{"formula": "Sc2MgS3", "sg": "I4/mmm", "xc": "r²SCAN", "B_0 [GPa]": 95}
{"formula": "Ni3Sr2Si2", "sg": "Pmma", "xc": "r²SCAN", "B_0 [GPa]": 76}